Simulation summary

At the DFT-r2SCAN level, SiB3 (Imma) shows a ∂E<sub>g</sub>/∂p of -15.1 meV/GPa, a calculated V(dE_g/dV) of 2.45 eV, a calculated direct band gap deformation potential ∂E<sub>g</sub>,dir/∂ln V of 2.33 eV and a bulk modulus of 163 GPa.
At the DFT-r2SCAN level, a neutral S vacancy in Sc4SbS3 (P63/mmc) (S-rich) shows a formation enthalpy of 4.28 eV.
At the EAM (force field) level, Pt<sub>4</sub>AuCu (P4/mmm) shows a lowest optical-branch frequency at the BZ center (negative for an imaginary mode) of 44.85 cm-1.
According to r2SCAN+U, SrNi<sub>2</sub>TeO<sub>6</sub> (R3) (temperature: 600 K) has a κ<sub>L</sub> along a in a single 100 nm grain of 2.1 W/m·K, a single-grain lattice thermal conductivity κ<sub>l</sub> (b axis, 100 nm grain) of 2.1 W/m·K and an intragranular κ<sub>lat</sub> along the c axis (grain size 100 nm) of 1.6 W/m·K.
According to r2SCAN+rVV10 with HSE06 band edges, a La<sub>Hg</sub> center in Ag<sub>2</sub>HgSnSe<sub>4</sub> (Pmn2<sub>1</sub>) (in the growth regime where the defect forms most readily) has a defect formation enthalpy with the Fermi energy at midgap of 0.93 eV.
At the DFT-r2SCAN level, BaAgGa<sub>2</sub>Si (Imm2) shows a C44 of 41.0 GPa, a C55 of 51.0 GPa and a C66 of 35.6 GPa.
According to DFT-HSE06, Ti3ZnN (P63/mmc) has a formation energy per atom of -0.87 eV per atom.
At the DFT-r2SCAN level, Ac<sub>2</sub>CoSi<sub>3</sub> (Fmmm) shows a net magnetization of 0.00 Bohr magnetons per atom.
According to r2SCAN+rVV10, the Na(110)/Ba<sub>3</sub>SnO(100) interface, fit 2 has an interface separation energy of 0.719 J/m², a shortest interatomic distance across the interface of 3.12 angstrom and a work function difference (Na minus Ba<sub>3</sub>SnO) of -0.0733 eV.
According to DFT-r2SCAN, WMn4Al3 (P4/mmm) has a CIE L* of 77, an a* coordinate in CIELAB color space of 2, a CIE b* of 2 and a chroma (C*<sub>ab</sub>) of 3.
According to DFT-r2SCAN, the Se 3d level in cristobalite-like GeSe<sub>2</sub> (I-42d) (reference: 2H-NbSe2, in space group 194) has a binding energy with respect to the top of the valence band of 53.56 eV, a shift in binding energy of 0.46 eV, an initial-state term of the binding energy shift ΔE<sub>B</sub> of -0.15 eV and a core-level shift due to final-state effects of 0.61 eV.
According to DFT-r2SCAN, Hf10CrSb5 (I422) has a formation energy per atom of -0.49 eV per atom.
At the DFT-r2SCAN level, Tl<sub>2</sub>Ge<sub>2</sub>Te<sub>3</sub> (R-3m) shows a net magnetization of 0.00 Bohr magnetons per atom.
According to DFT-r2SCAN, TiGeO4 (I-4m2) has a hole effective mass m<sub>h</sub>* in the (001) plane of 2.8 m0 and a hole effective mass along the c axis of 3.6 m0.
According to r2SCAN+rVV10, Ho<sub>2</sub>Te<sub>5</sub> (Cmcm) has a ħω_p (intraband, unscreened) of 5.68 eV, a minimum Drude plasma frequency over polarization directions of 0.14 eV, an energy of the lowest plasmon mode of 2.31 eV, a width of the transparency window above the plasmon of 0.00 eV and a solar absorptance at zero transmittance of 45 %.
According to DFT-r2SCAN, Mg<sub>2</sub>Pd<sub>6</sub>BAs (P-1) has a mean atomic volume of 15.6 Å³/atom.